When monoclinic SnGePb<sub>3</sub>Si<sub>3</sub> (Cm) is calculated with SCAN, the cell volume V is 469.7 Å³ and the number of atoms in the cell is 16.